| compound | space group | case | theory | remark | surface energy [J/m²] |
|---|---|---|---|---|---|
| AgPdBa2(331) surface | Fm-3m | - | r2SCAN+rVV10 | - | 0.7 |
| HfTaC2 | R-3m | (11-20) surface, 4.8 Å film | LDA | - | 4.1 |
| Ni2Mo2W(100) surface | C2/m | 4.0 Å thick film | PET-OMat-S (machine-learned potential) | - | 2.6 |
| w-boron nitride(10-10) surface | P6_3mc | 6.6 Å thick film | PET-OMat-S (machine-learned potential) | - | -0.6 |
| cubic antiperovskite Ca3GeO | Pm-3m | (110) surface | r²SCAN | - | 0.8 |
| Pb3S2Se(11-20) surface | P-3m1 | 8.4 Å thick film | GGA-PBEsol | - | 0.4 |
| AgInTe2(100) surface | P-42_1m | 7.3 Å thick film | r2SCAN+D3(BJ) | doubtful: it includes the strain energy of another functional's geometry | 0.2 |
| costibite cobalt sulfoantimonide(010) surface | Pmn2_1 | 9.7 Å thick film | MACE-MPA-0 (machine-learned potential) | - | 1.4 |
| CuSc2GeN4(11-20) surface | P-6m2 | 5.1 Å thick film | PET-OMAD-S (machine-learned potential) | - | 1.2 |
| cubic double perovskite barium yttrium niobate(110) surface | - | 6.0 Å thick film | GGA-PBE | - | 1.1 |
| Ta2CN(11-20) surface | P3m1 | 6.5 Å thick film | PET-OMAD-S (machine-learned potential) | - | 1.8 |
| Zn2CdMgS4(010) surface | Cm | 9.8 Å thick film | r²SCAN | - | 0.5 |